PET-MAD-S 1.6 (machine-learned potential) predicts that orthorhombic magnesium sesquicarbide (#58) has a unit-cell volume (Z = 2) of 126.2 Å³.
MACE-MPA-0 (machine-learned potential) predicts that ZrNb2N3 (Immm) has a unit-cell volume of 137.7 Å³ and a number of atoms in the cell of 12.
r2SCAN+rVV10 predicts that Mn3Si (Fm-3m) (remark: doubtful: the cells may be in different spin or electronic states, so their differences needn't come from the stated change) has a unit-cell volume (16 atoms) of 171.7 Å³.
r²SCAN gives trigonal AgPtPuO6 (#163) a unit-cell volume (18 atoms) of 242.8 Å³.
r²SCAN gives pyrite-type MnTe2 (Pa-3) a unit-cell volume (12 atoms) of 336.0 Å³.
PBEsol predicts that PbSn2ZnTe4 (Pmm2) has a unit-cell volume (8 atoms) of 239.1 Å³ and a volume per atom of 29.89 Å³.
MACE-MPA-0 (machine-learned potential) gives tetragonal Sr4AuGa (#123) a unit-cell volume of 223.6 Å³ and a number of formula units Z of 1.
MS-PBEl predicts that rhombohedral zinc metasilicate (#161) (remark: doubtful: the cell isn't fully relaxed) has a unit-cell volume (hexagonal axes, 30 atoms) of 257.1 Å³ and a volume per atom of 8.570 Å³.
r²SCAN predicts that hexagonal AgSn (#194) has a unit-cell volume (4 atoms) of 92.62 Å³.
r2SCAN+rVV10 gives monoclinic Ba2SrCaSe4 (#10) a unit-cell volume of 255.6 Å³ and a number of formula units Z of 1.
r2SCAN+U gives rhombohedral ZnFeInO4 (#160) a unit-cell volume (hexagonal axes) of 249.3 Å³ and a number of atoms in the cell of 21.
PBEsol gives tetragonal RbKPb2Sb2 (#99) a unit-cell volume of 233.3 Å³ and a number of atoms in the cell of 6.
PET-OMat-S (machine-learned potential) gives TiSi3O8 (Pmmm) a unit-cell volume (Z = 1) of 105.0 Å³.
r²SCAN gives trigonal Ir2AgCuAl6 (#156) a unit-cell volume (10 atoms) of 157.7 Å³.
PET-OMat-S (machine-learned potential) gives orthorhombic BaPb2F6 (#71) a unit-cell volume (Z = 2) of 338.8 Å³.
r²SCAN gives monoclinic gadolinium borate (#14) a unit-cell volume (Z = 4) of 237.6 Å³.
PBEsol gives tetragonal SrIrGe3 (#107) a unit-cell volume (10 atoms) of 198.8 Å³.
PET-OMat-S+D3(BJ) (machine-learned potential) gives orthorhombic ordered W0.25Mo0.75S2 (#44) a unit-cell volume of 420.7 Å³ and a number of atoms in the cell of 24.
PET-MAD-S 1.6 (machine-learned potential) predicts that triclinic Pb3TeSeBr2 (#2) has a unit-cell volume of 518.7 Å³ and a number of atoms in the cell of 14.
r2SCAN+D3(BJ) predicts that monoclinic YScNb2O8 (#3) has a unit-cell volume of 140.2 Å³ and a number of formula units Z of 1.
PBEsol gives NbMoN2 (Pmm2) a unit-cell volume of 41.65 Å³ and a number of formula units Z of 1.
PBE predicts that BaPb3Ti4O12 (I4mm) has a unit-cell volume (40 atoms) of 567.6 Å³ and a volume per atom of 14.19 Å³.
LDA gives germanium-II a unit-cell volume (4 atoms) of 72.04 Å³.
PBEsol predicts that monoclinic YSc4BN6 (#10) has a unit-cell volume of 133.3 Å³ and a number of formula units Z of 1.
r²SCAN predicts that cubic YCu4In (#216) has a unit-cell volume (Z = 4) of 369.8 Å³.
r²SCAN predicts that cubic WMo7 (#229) has a unit-cell volume of 251.2 Å³, a number of formula units Z of 2 and a volume per atom of 15.70 Å³.
r²SCAN gives monoclinic TbMoO4Cl (#12) a unit-cell volume (28 atoms) of 487.2 Å³.
r²SCAN gives monoclinic Ca3Al2P4 (#15) a unit-cell volume (Z = 4) of 801.4 Å³.
r²SCAN gives monoclinic Rb3LaF6 (#14) a unit-cell volume (20 atoms) of 445.4 Å³.
r2SCANh gives GdAlO3 perovskite (Pnma) a unit-cell volume of 206.2 Å³ and a number of atoms in the cell of 20.
PBE+U predicts that monoclinic SrMnInF7 (#15) has a unit-cell volume (40 atoms) of 575.2 Å³ and a volume per atom of 14.38 Å³.
r2SCAN+rVV10 gives rhombohedral Rb2NdScSe4 (#166) a unit-cell volume (hexagonal axes) of 719.8 Å³ and a number of formula units Z of 3.